Calculated properties

crystal, space group, case, functional, remark, result
C₂H₇AgN₆O, P2₁/c, -, r²SCAN + SOC, -, SOC-induced valence-band spin splitting 0.00 meV; linear-in-k valence-band spin-splitting parameter 0.00 eV Å; conduction-band spin splitting Δ_c 0.00 meV; coefficient α of the linear-in-k spin splitting in the conduction band 0.00 eV Å
Sn₃Sb₄, R3̄m, -, r²SCAN+rVV10, -, formation energy per atom 0.00 eV atom⁻¹
non-crystalline Si₂₆As₁₄Te₄₈S₁₂, -, -, r²SCAN+rVV10, a learned potential made the glass, mass density 4.10 g/cm3
LaScIn₂O₆, R3̄, uniaxial strain ∥ [112̄0]: +1.6%, GGA-PBEsol, -, theoretical band-gap energy 2.80 eV
RbLiU₂S₅, I4/mcm, -, r²SCAN shifted to the HSE06 gap, -, n(E ⊥ c) at 589 nm 2.89; index of refraction along c at a wavelength of 589 nm 2.46
Pd₃PtAl₄, R3, -, r²SCAN, "metallic, and in good metals electrons carry most of the heat", bulk/shear modulus ratio 2.25; longitudinal sound velocity 5.59 km/s; transverse sound velocity 2.95 km/s; v_m 3.30 km/s; Debye temperature T_D 404 K; minimum lattice thermal conductivity κ_min 1.1 W m⁻¹ K⁻¹
DyScSb, P4/nmm, -, r²SCAN, -, shear modulus of elasticity 47 GPa; Young's modulus of elasticity 117 GPa
O3-NaScO₂, -, -, r²SCAN, -, electron mass m* in the basal (ab) plane 1.1 m₀; electron effective mass m_e* along the c direction 1.7 m₀
Na₂AgPaSe₄, P2/m, -, r²SCAN+rVV10, -, hole effective mass m_h* at 10° from [100] 0.42 m₀; hole effective mass along the b axis 1.0 m₀; hole mass 10° off the ab-plane normal 3.1 m₀
Rb₂MgPu₂Se₆, C2/m, -, r²SCAN+rVV10 shifted to the HSE06 gap, -, theoretical E_onset − E_g 0.20 eV; photon energy at which the direct absorption coefficient reaches 10 μm⁻¹ 1.62 eV; optical absorption coefficient for vertical transitions at a wavelength of 589 nm 8.7 per μm; maximum theoretical PV efficiency for a 0.5-micrometer-thick absorber (direct absorption only) 27.4 %
BiGaS3, Ama2, electrons, HSE06 + SOC, -, "S (300 K, doping 1e+18 cm⁻³) -401 uV/K; S (300 K, doping 1e+19 cm⁻³) -210 uV/K; S (300 K, doping 1e+20 cm⁻³) -73 uV/K; S (300 K, doping 1e+21 cm⁻³) -42 uV/K"
Ti₃Zn₂Al₄, C2/m, -, r²SCAN, -, lightness in the CIE L*a*b* color space 71; CIE 1976 a* coordinate 0.00; color parameter b* 2; C* 2